Simulation summary

| formula | space group | system | functional | remark | result |
|---|---|---|---|---|---|
| Zr(0001)/Li2SiO3(100) (lithium metasilicate structure) | - | - | r2SCAN+rVV10 with HSE06 band edges | - | electron barrier 1.74 eV |
| CuPd(110)/ZnWO4(010) (wolframite structure) | - | - | r2SCAN+rVV10 | this method failed a lab check: a work of adhesion's change between two substrates | work of separation 1.01 J/m²; work of adhesion (at most twice the metal's surface energy) 1.01 J/m²; contact angle 119 degrees |
| C15H13IN2OS | P-1 | - | r2SCAN+rVV10 | - | distance to the next valence band 0.06 eV |
| MoFeSi | F-43m | - | HSE06 hybrid DFT | - | calculated least direct gap 0.97 eV; calculated band gap with spin-orbit coupling 0.29 eV; calculated least direct gap with spin-orbit coupling 0.95 eV |
| In2GeTe4(001) | I-42m | outermost layer half a layer of Ge, subsurface 2 Te | r2SCAN+rVV10 | - | surface energy 0.33 J/m² |
| La3Ni4Cu2 | C2/m | - | r2SCAN meta-GGA | - | electrons per atom (filled shells, Cu 3d) 9.7; band centre from the Fermi level (filled shells, Cu 3d) -3.30 eV |
| TiCr | P21/m | - | r2SCAN meta-GGA | - | resistivity times mean free path along worst axis 30.3 ×10⁻¹⁶ Ω m² |
| Ge2As5Se3 glass | - | - | r2SCAN+rVV10 | a learned potential made the glass; this method failed its lab check; its conductivities tend to be low | Allen-Feldman thermal conductivity at 300 K 0.169 W/(m K); thermal diffusivity at 300 K 0.116 mm²/s |
| CuGaSeS | Cc | (010) surface, ending in GaSeS over Cu | r2SCAN meta-GGA | - | outer atoms move out from slab middle (S) 0.28 Å; outer atoms move out from slab middle (Se) 0.05 Å; outer atoms move out from slab middle (Ga) -0.55 Å |
| TaW4MoN6 | P-6m2 | neutral nitrogen monovacancy (V_{N}) (next to 3 Mo and 3 W), 48-atom supercell | r2SCAN meta-GGA | - | mean outward shift of the defect site's first shell of neighbours -0.040 Å; largest shift of a host atom 0.138 Å |
| Ba2Ni2Ga | R-3m | - | r2SCAN+rVV10 | - | shear modulus 9.7 GPa; Young's modulus 26.1 GPa; Poisson ratio 0.35; density 5.48 g/cm³; hydrostatic bulk modulus 25.6 GPa; universal anisotropy index 23 |
| Li2LaYSe4 | P2/m | - | r2SCAN meta-GGA | - | electron density of states mass 0.70 m_e; effective density of conduction states at 300 K 1.5e+19 per cm³; distance to the next conduction band 0.09 eV; hole mass 0.90 m_e; hole density of states mass 2.3 m_e; effective density of valence states at 300 K 9e+19 per cm³ |
| NiCu2Al4 | Cmmm | - | AM05 | - | calculated band gap 0.00 eV |
| Mg2V3Mo6N12(2-1-12) | P-31m | - | DFT (PBEsol) | - | work function 4.43 eV |
| Tb4Sb3 | I-43d | - | r2SCAN+rVV10 | - | electrons per atom (filled shells, Tb 5d) 2.2; band centre from the Fermi level (filled shells, Tb 5d) -2.35 eV; electrons per atom (filled shells, Sb 5s) 1.5; band centre from the Fermi level (filled shells, Sb 5s) -9.83 eV; electrons per atom (filled shells, Sb 5p) 3.7; band centre from the Fermi level (filled shells, Sb 5p) -3.07 eV |
| Rb2PoCl6 | I4/m | - | SG4 | doubtful | hole mass (harmonic mean over directions) 3.807 m_e |